Simulation summary

LiCuCl2 (P4/mmm) | PBEsol | unit cell volume 63.42 Å³ | number of formula units Z 1 | volume per atom 15.86 Å³
CdRh₂Sn (Fm-3m, cubic) | r2SCAN | conventional cell volume (16 atoms) 261.0 Å³ | volume per atom 16.31 Å³
CaTa₂Ni₄ (P4/mmm, tetragonal) | r2SCAN | cell volume (77 atoms) 1296 Å³
K3Pr2HoS6 (C2/m) | r2SCAN+rVV10 | cell volume 648.0 Å³ | number of formula units Z 2 | volume per atom 27.00 Å³
SrPbTi₂O₆ (Fm-3m, cubic) | PW91 | conventional cell volume 492.9 Å³ | number of formula units Z 4 | volume per atom 12.32 Å³
AgPd4Te8 (F-43m) | r2SCAN+rVV10 | unit-cell volume (52 atoms) 1427 Å³
Rb2Pd3Se4 (Fddd) | PBEsol | unit cell volume (72 atoms) 1894 Å³
Cu2InGaSe2S2 (Fmm2) | HSE06 | unit cell volume 695.8 Å³ | number of formula units Z 4 | volume per atom 21.74 Å³
La₂RuI₂ (R-3m, rhombohedral) | optB86b-vdW | cell volume V (hexagonal axes) 512.8 Å³ | number of formula units Z 3
Rb₆I₂BrCl₂ (C2/m, monoclinic) | r2SCAN+rVV10 | volume of the conventional unit cell (22 atoms) 1002 Å³ | volume per atom 45.56 Å³
BiBO3 (Cc) | r2SCAN | cell volume V (20 atoms) 257.2 Å³
Cu₂Al₃ (P-3m1, trigonal) | r2SCAN | unit cell volume (5 atoms) 72.90 Å³
La₅Re₃NiO₁₆ (P-1, triclinic) | PBE+U | cell volume (Z = 1) 328.5 Å³ | volume per atom 13.14 Å³
FrCs₂K₃Br₆ (C2/m, monoclinic) | r2SCAN | volume of the unit cell (24 atoms) 1022 Å³
Sn2Nb2O7 (C2/m) | SevenNet-l3i5 (machine-learned potential) | cell volume 316.8 Å³ | number of formula units Z 2
CoO (P63/mmc) | r2SCAN+U+rVV10 | unit-cell volume (Z = 2) 38.48 Å³